| formula | symmetry | theory | result |
|---|---|---|---|
| TaAuAl | P63/mmc | SevenNet-l3i5 (machine-learned potential) | conventional cell volume 100.8 Å³; number of formula units Z 2 |
| TaNbS5 | I4mm | PBEsol | unit cell volume (Z = 2) 470.3 Å³ |
| Mo2Ru2CP3 | P3m1, #156 | PBE | conventional cell volume (8 atoms) 106.3 Å³ |
| Ga2AlN3 | C2221 | PBEsol | volume of the unit cell 265.7 Å³; number of formula units Z 4 |
| V3RhN | Pm-3m, #221 | r2SCAN | unit cell volume 59.35 Å³; number of atoms in the cell 5 |
| Mg3HfSn2O9 | P4/mmm, #123 | PBEsol | unit cell volume (15 atoms) 192.7 Å³ |
| orthorhombic CsO4I | - | r2SCAN | cell volume V 509.4 Å³; number of atoms in the cell 24 |
| YSc2InN4 | R3m | r2SCAN | cell volume V (hexagonal axes, 24 atoms) 301.3 Å³ |